| formula | space group | functional | C$_{v}$(50 K) [J/(mol K)] | C$_{v}$(100 K) [J/(mol K)] | C$_{v}$(200 K) [J/(mol K)] | C$_{v}$(298 K) [J/(mol K)] | C$_{v}$(600 K) [J/(mol K)] | C$_{v}$(1000 K) [J/(mol K)] |
|---|---|---|---|---|---|---|---|---|
| BaVO3Cl | Pnma | r²SCAN | 31.8 | 65.4 | 100.8 | 118.8 | 139.2 | 145.8 |
| CaI$_{2}$·2H$_{2}$O | C2/m | r2SCAN+rVV10 | 63.9 | 99.0 | 137.7 | 154.8 | 174.6 | 188.1 |
| laitakarite (Bi$_{4}$Se$_{3}$) | R-3m | r2SCAN+rVV10 | 102.2 | 149.1 | 167.3 | 171.5 | 173.6 | 174.3 |
| Ba2CeSbO6 | C2/m | r2SCAN+U | 57 | 115 | 178 | 208 | 237 | 245 |
| AlBiSr$_{2}$S$_{5}$ | Cmc2$_{1}$ | r²SCAN | 64.8 | 133.2 | 188.1 | 206.1 | 219.6 | 222.3 |
| Mn$_{2}$Ba$_{2}$Sb$_{2}$O | P6$_{3}$/mmc | r2SCAN+rVV10 | 68.6 | 121.1 | 154.0 | 163.8 | 171.5 | 173.6 |
| BaTeF$_{6}$ | Fdd2 | r²SCAN | 55.2 | 101.6 | 152.0 | 172.8 | 192.0 | 196.8 |
| CrGa$_{2}$S$_{4}$ | P-1 | r2SCAN+rVV10 | 37.1 | 86.1 | 138.6 | 156.1 | 169.4 | 172.9 |
| Mg3BiSb | P21/m | r2SCAN+rVV10 | 44.0 | 82.5 | 110.5 | 118.0 | 123.0 | 124.0 |
| SrNi2V2O8 | I41cd | r2SCAN+U | 36 | 105 | 196 | 243 | 296 | 313 |
| BaSi$_{4}$O$_{9}$ | P321 | r²SCAN | 25 | 71 | 154 | 214 | 298 | 329 |
| Nb$_{4}$CrS$_{8}$ | P6$_{3}$/mmc | r²SCAN | 34 | 121 | 237 | 280 | 312 | 320 |
| K3BaCu7S6 | C2/m | r²SCAN | 148 | 280 | 372 | 398 | 416 | 422 |
| RbIO$_{3}$ | R3m | r²SCAN | 44.0 | 69.0 | 91.0 | 102.5 | 117.0 | 122.0 |
| zeta-Mn$_{2}$N | - | r²SCAN | 9.6 | 30.6 | 53.4 | 63.0 | 71.4 | 73.5 |
| SnGa$_{2}$MgN$_{4}$ | I-42m | r²SCAN | 16.8 | 52.0 | 107.2 | 143.2 | 181.6 | 192.8 |
| GaCaBaF$_{7}$ | P2/c | r²SCAN | 46 | 110 | 184 | 214 | 239 | 246 |
| WCa$_{2}$N$_{3}$ | P-1 | r²SCAN | 22.2 | 58.2 | 99.0 | 118.2 | 139.2 | 145.8 |
| YB$_{6}$ | Pm-3m | r²SCAN | 21.0 | 33.6 | 65.1 | 94.5 | 142.1 | 161.0 |
| MnRb$_{2}$S$_{2}$ | Ibam | r2SCAN+rVV10 | 52.0 | 87.5 | 111.5 | 118.5 | 123.0 | 124.0 |
| AgTlI$_{2}$ | I4/mcm | r2SCAN+rVV10 | 75.6 | 92.0 | 97.6 | 98.8 | 99.6 | 99.6 |
| WSrN$_{3}$ | C2/m | r²SCAN | 20.0 | 45.0 | 75.5 | 92.5 | 113.5 | 120.5 |
| SnSr$_{4}$S$_{5}$ | I4 | r2SCAN+rVV10 | 80 | 166 | 222 | 237 | 246 | 248 |
| GaBa$_{3}$N$_{3}$ | P6$_{3}$/m | r²SCAN | 55.3 | 98.0 | 137.2 | 154.0 | 168.7 | 172.2 |